Calculated properties

Q: What does r2SCAN + spin-orbit coupling give for CdCu2GeSeS3 (space group Cm, monoclinic) (remark: The undoped crystal's own electrons and holes change the coefficient by 10 μV/K or more up to 10¹⁸ per cm³ at 600 K and up to 10¹⁹ at 900 K, and the second set's often at heavier doping and lower temperature too. Those values, of which some even have their sign reversed, hang on the gap, and on giving electrons and holes the same relaxation time. r2SCAN usually makes a gap too narrow. HSE06 gives these bands a gap of 1.40 eV)?
A: The Seebeck coefficient at zero doping and T = 600 K is -339 μV K⁻¹ and the Seebeck coefficient at zero doping and T = 900 K is -216 μV K⁻¹.